Computed values

According to PET-OMat-S (machine-learned potential), HfRhNiCu (space group Pmmm) (-0.8% (001) biaxial strain) has a minimum optical phonon frequency ω$_{min}$ at the Γ point (imaginary modes negative) of 124.5 1/cm.